Simulation summary

We ran GFN1-xTB (tight binding) on Pt (Fm-3m) (-1.5% biaxial strain in the (001) plane) and found that its strain energy is 0.196 meV/atom and its avg. in-plane stress (+ = tension) is -0.511 GPa. When Ni4ZnO5 (Immm) (+1% biaxial strain in the (001) plane) is calculated with rigid-ion Morse (force field), the strain energy is 2.168 meV/atom and the avg. in-plane stress (+ = tension) is 3.733 GPa. We ran r2SCAN meta-GGA on GaBAs2 (No. 115) (+2.4% biaxial strain in the (001) plane) and found that its strain energy is 11.63 meV/atom and its avg. in-plane stress (+ = tension) is 4.167 GPa. We ran MACE-MPA-0 (machine-learned potential) on RuFe2Pd (P4/mmm) (-1.6% uniaxial strain along [100]) and found that its strain energy is 0.368 meV/atom and its uniaxial tensile stress (negative in compression) is -0.584 GPa. When Pd (+2.4% uniaxial strain along [001], other dimensions held) is calculated with PET-OMat-S (machine-learned potential), the strain energy is 4.698 meV/atom and the uniaxial tensile stress (negative in compression) is 3.961 GPa. When Nb3Sb (No. 223) (-1.2% uniaxial strain along [001]) is calculated with DFT (PBEsol), the strain energy is 2.210 meV/atom and the uniaxial tensile stress (negative in compression) is -3.356 GPa. When GeSi3 (Fmm2) (+2% uniaxial strain along [100], other dimensions held) is calculated with PET-OMat-S (machine-learned potential), the strain energy is 4.506 meV/atom and the uniaxial tensile stress (negative in compression) is 3.169 GPa. We ran DFT (PBEsol) on SrMg2N2 (No. 164) (+1.6% uniaxial strain along [11-20]) and found that its strain energy is 1.828 meV/atom and its uniaxial tensile stress (negative in compression) is 2.610 GPa. When ordered In0.125Ga0.875Se0.5S0.5 (No. 8) (+2% uniaxial strain along [010]) is calculated with PBE+D3(BJ), the strain energy is 2.273 meV/atom and the uniaxial tensile stress (negative in compression) is 1.638 GPa. We ran DFT (PBEsol) on B2 MgAg (Pm-3m) (+2.4% biaxial strain in the (110) plane) (remark: doubtful) and found that its strain energy is 8.474 meV/atom. When ordered Ge0.75Si0.25 (No. 115) (-3% biaxial strain in the (001) plane) is calculated with vdW-DF-cx, the strain energy is 17.82 meV/atom and the avg. in-plane stress (+ = tension) is -4.378 GPa. We ran r2SCAN meta-GGA on CuAu-ordered GaP0.5As0.5 (+2.25% biaxial strain in the (001) plane, other dimensions held) and found that its strain energy is 12.15 meV/atom and its avg. in-plane stress (+ = tension) is 3.816 GPa. When Al2PSb (P-4m2) (+1.2% uniaxial strain along [110]) is calculated with DFT (PBEsol), the strain energy is 0.722 meV/atom and the uniaxial tensile stress (negative in compression) is 0.815 GPa. We ran DFT (PBEsol) on Ga2AlN3 (P3m1) (+2% biaxial strain in the (0001) plane) and found that its strain energy is 11.94 meV/atom and its avg. in-plane stress (+ = tension) is 8.509 GPa. We ran r2SCAN+D3(BJ) on beta-Mg2Si (-1.6% biaxial strain in the (001) plane) and found that its strain energy is 5.189 meV/atom and its avg. in-plane stress (+ = tension) is -2.496 GPa. When AlSb (+4.5% biaxial strain in the (001) plane) is calculated with PET-OMat-S (machine-learned potential), the strain energy is 25.62 meV/atom and the avg. in-plane stress (+ = tension) is 2.854 GPa. We ran AM05 on cubic SrTiO3 (Pm-3m) (-1.5% uniaxial strain along [001], other dimensions held) and found that its strain energy is 2.994 meV/atom and its uniaxial tensile stress (negative in compression) is -5.540 GPa. When PbB2GeO6 (No. 148) (-1.5% biaxial strain in the (0001) plane) is calculated with DFT (PBEsol), the strain energy is 4.190 meV/atom and the avg. in-plane stress (+ = tension) is -3.869 GPa. When ordered Ga0.5Al0.5N (No. 156) (+1% biaxial strain in the (0001) plane) is calculated with PET-OMAD-S (machine-learned potential), the strain energy is 2.905 meV/atom and the avg. in-plane stress (+ = tension) is 4.213 GPa. We ran PET-OMat-S (machine-learned potential) on delafossite AgAlO2 (No. 166) (-2.4% uniaxial strain along [0001]) and found that its strain energy is 8.883 meV/atom and its uniaxial tensile stress (negative in compression) is -10.70 GPa. We ran DFT-LDA on Cd2HgS3 (No. 119) (+2% biaxial strain in the (001) plane, other dimensions held) and found that its strain energy is 7.582 meV/atom and its avg. in-plane stress (+ = tension) is 2.621 GPa. We ran PET-OMAD-S (machine-learned potential) on Hf2Au (No. 139) (+2.4% biaxial strain in the (001) plane) and found that its strain energy is 4.086 meV/atom and its avg. in-plane stress (+ = tension) is 1.421 GPa. When graphite (C) (P63/mmc) (+1.5% shear strain between [1-100] and [11-20]) is calculated with GFN1-xTB (tight binding), the strain energy is 2.315 meV/atom and the σ_shear is 5.963 GPa. When zinc-blende AlP (+1% uniaxial strain along [111]) is calculated with PET-OMAD-S (machine-learned potential), the strain energy is 0.883 meV/atom and the uniaxial tensile stress (negative in compression) is 1.377 GPa. When TiO2 (No. 227) (+2.4% biaxial strain in the (001) plane) is calculated with Buckingham (force field), the strain energy is 2.543 meV/atom and the avg. in-plane stress (+ = tension) is 0.675 GPa. When Zr3CN2 (P-3m1) (+1.5% biaxial strain in the (11-20) plane, other dimensions held) is calculated with PET-OMat-S (machine-learned potential), the strain energy is 9.268 meV/atom and the avg. in-plane stress (+ = tension) is 7.693 GPa. We ran Stillinger-Weber (force field) on ordered Hg0.25Zn0.75S0.75Se0.25 (No. 156) (+3% uniaxial strain along [1-100], other dimensions held) and found that its strain energy is 7.497 meV/atom and its uniaxial tensile stress (negative in compression) is 3.640 GPa. When InP (-1.5% uniaxial strain along [001]) is calculated with GFN1-xTB (tight binding), the strain energy is 0.874 meV/atom and the uniaxial tensile stress (negative in compression) is -0.700 GPa. When wurtzite CdS (P63mc) (+1.5% biaxial strain in the (0001) plane, other dimensions held) is calculated with PBE+D3(BJ), the strain energy is 4.727 meV/atom and the avg. in-plane stress (+ = tension) is 1.999 GPa. We ran PET-OMat-S+D3(BJ) (machine-learned potential) on ordered In0.75Ga0.25Se0.625S0.375 (No. 6) (-0.8% biaxial strain in the (001) plane) and found that its strain energy is 0.986 meV/atom and its avg. in-plane stress (+ = tension) is -0.733 GPa. When YScGaN3 (No. 156) (-3% biaxial strain in the (0001) plane, other dimensions held) is calculated with PET-OMAD-S (machine-learned potential), the strain energy is 32.91 meV/atom and the avg. in-plane stress (+ = tension) is -16.23 GPa. When Ba2N (R-3m) (-2.4% biaxial strain in the (0001) plane) is calculated with MACE-MPA-0 (machine-learned potential), the strain energy is 8.734 meV/atom and the avg. in-plane stress (+ = tension) is -1.680 GPa.